Simulation summary

| formula | symmetry | method | result |
|---|---|---|---|
| AgBe2AlS4 | R3m | a learned potential, harmonic, on a structure that the potential relaxed and DFT didn't | lowest optical phonon at Γ (negative if imaginary) by a learned potential 25 cm⁻¹; highest phonon at Γ without the LO shift by a learned potential 614 cm⁻¹; lowest phonon among the waves that double the cell (negative if imaginary) by a learned potential 14 cm⁻¹; most imaginary phonon (negative, or 0 if there is none) by a learned potential 0 cm⁻¹; top of the phonon spectrum by a learned potential 657 cm⁻¹; mean phonon frequency by a learned potential 317 cm⁻¹ |
| GdZnGa | P-6m2, no. 187 | PBE | energy of formation -0.55 eV/atom |
| WTaCuAl5 | P4/mmm, no. 123 | MACE-MPA-0 (machine-learned potential) | bulk modulus 168 GPa |
| HfPdGe | Pnma, no. 62 | r²SCAN+rVV10 | net moment 0.00 μB/atom |